formula	space group	method	vibrational contribution to the free energy at 50 K [meV/atom]	vibrational contribution to the free energy at 100 K [meV/atom]	vibrational contribution to the free energy at 200 K [meV/atom]	vibrational contribution to the free energy at 298 K [meV/atom]	vibrational contribution to the free energy at 600 K [meV/atom]	vibrational contribution to the free energy at 1000 K [meV/atom]
RhLi4SbO6	C2	r2SCAN meta-GGA	69	68	62	48	-29	-186
Li2B2O4(OH)4	P21/c	r²SCAN+rVV10	156	156	151	143	91	-21
TbTaO4	C2/c	r2SCAN meta-GGA	67	65	55	38	-50	-223
NaSr3Be3B3O9F4	R3m	r2SCAN meta-GGA	91	89	80	65	-13	-167
Ca2TiNbO6	P21/m	r²SCAN+U	63	62	54	38	-48	-217
LaCrO3	Pnma	r²SCAN+U	63	62	52	36	-52	-225
CdRbBr3	Pnma	r²SCAN+rVV10	15	7	-26	-70	-250	-550
URh2O6	P4_2/mnm	r2SCAN meta-GGA	69	68	60	44	-38	-202
Ga2BaTe2S2	Cccm	r²SCAN+rVV10	27	21	-3	-37	-188	-446
BaMnPtO6	P312	r2SCAN meta-GGA	66	64	54	36	-54	-228
Ni2MgO4	I4_1/a	r²SCAN+U	75	75	69	57	-14	-162
Zr5Pt3	P63/mcm	r2SCAN meta-GGA	21	15	-12	-50	-210	-483
VCdO3	Pnma	r²SCAN+U	65	63	53	34	-58	-235